Computed values

Sr$_{2}$AlNbO$_{6}$ (space group Fm-3m, cubic), vanadium at the niobium position / r²SCAN with HSE06 band edges / ZPL position for hole capture by a center of charge -1 2.75 eV / lattice reorganization energy λ (h⁺ capture, initial q = -1) 0.88 eV / average phonon energy for hole capture in charge state -1 77 meV / lower bound on the HR factor for hole capture at charge -1 11.4 / crossing-point barrier for nonradiative multiphonon hole capture by the center in charge state -1 0.99 eV / peak emission energy E$_{em}$ for hole capture at charge -1 (if radiative) 1.87 eV
Ga27As26N (space group P1), interstitial H / r²SCAN with HSE06 band edges / ZPL position for hole capture by a center of charge 0 0.86 eV / lattice reorganization energy λ (h⁺ capture, initial q = 0) 0.44 eV / average phonon energy for hole capture in charge state 0 47 meV / crossing-point barrier for nonradiative multiphonon hole capture by the center in charge state 0 0.11 eV / peak emission energy E$_{em}$ for hole capture at charge 0 (if radiative) 0.43 eV / free-to-bound emission linewidth at 300 K (hole capture in charge state 0) 0.40 eV
ZnTe, zinc self-interstitial / r²SCAN+rVV10 with HSE06 band edges / ZPL position for hole capture by a center of charge 0 1.19 eV / lattice reorganization energy λ (h⁺ capture, initial q = 0) 0.18 eV / average phonon energy for hole capture in charge state 0 19 meV / lower bound on the HR factor for hole capture at charge 0 9.4 / crossing-point barrier for nonradiative multiphonon hole capture by the center in charge state 0 1.43 eV / peak emission energy E$_{em}$ for hole capture at charge 0 (if radiative) 1.01 eV
WMoS$_{4}$ (space group Amm2, orthorhombic), rhenium at the molybdenum position / r²SCAN+rVV10 with HSE06 band edges / ZPL position for hole capture by a center of charge 0 1.17 eV / lattice reorganization energy λ (h⁺ capture, initial q = 0) 0.17 eV / average phonon energy for hole capture in charge state 0 23 meV / lower bound on the HR factor for hole capture at charge 0 7.3 / crossing-point barrier for nonradiative multiphonon hole capture by the center in charge state 0 1.47 eV / peak emission energy E$_{em}$ for hole capture at charge 0 (if radiative) 1.00 eV
Al$_{2}$SbAs (space group I-42d, tetragonal), missing arsenic atom / r²SCAN+rVV10 with HSE06 band edges / zero-phonon line energy E$_{ZPL}$ for capture of an electron by the defect with charge 0 1.05 eV / lattice reorganization energy λ (e⁻ capture, initial q = 0) 0.27 eV / average phonon energy for electron capture in charge state 0 25 meV / S (Huang–Rhys, lower bound) for e⁻ capture at q = 0 11.1 / classical activation energy for non-radiative electron capture by a centre of charge 0 0.55 eV / peak photon energy emitted if electron capture by the 0 charge state is radiative 0.78 eV
breyite (CaSiO3) (space group P-1), Si vacancy, site 2i at 0.27 0.77 0.98 / r²SCAN with HSE06 band edges (remark: further charges may be stable) / ZPL position for hole capture by a center of charge -2 3.66 eV / lattice reorganization energy λ (h⁺ capture, initial q = -2) 1.65 eV / average phonon energy for hole capture in charge state -2 64 meV / lower bound on the HR factor for hole capture at charge -2 25.9 / crossing-point barrier for nonradiative multiphonon hole capture by the center in charge state -2 0.61 eV / peak emission energy E$_{em}$ for hole capture at charge -2 (if radiative) 2.01 eV
Pb$_{4}$O(BO$_{3}$)(PO$_{4}$) (space group P2$_{1}$/c, monoclinic), missing oxygen atom, Wyckoff position 4e at (0.21, 0.72, 0.16) / r²SCAN with HSE06 band edges (remark: further charges may be stable) / ZPL position for hole capture by a center of charge 0 2.15 eV / lattice reorganization energy λ (h⁺ capture, initial q = 0) 0.67 eV / average phonon energy for hole capture in charge state 0 40 meV / crossing-point barrier for nonradiative multiphonon hole capture by the center in charge state 0 0.81 eV / peak emission energy E$_{em}$ for hole capture at charge 0 (if radiative) 1.48 eV / free-to-bound emission linewidth at 300 K (hole capture in charge state 0) 0.48 eV
YScO$_{3}$ (space group Ibca, orthorhombic), magnesium at the yttrium position, Wyckoff position 8e at (0, 0.25, 0.04) / DD-RSH-CAM / zero-phonon line energy E$_{ZPL}$ for capture of an electron by the defect with charge 0 4.76 eV / lattice reorganization energy λ (e⁻ capture, initial q = 0) 1.62 eV / average phonon energy for electron capture in charge state 0 54 meV / S (Huang–Rhys, lower bound) for e⁻ capture at q = 0 30.1 / classical activation energy for non-radiative electron capture by a centre of charge 0 1.53 eV / peak photon energy emitted if electron capture by the 0 charge state is radiative 3.15 eV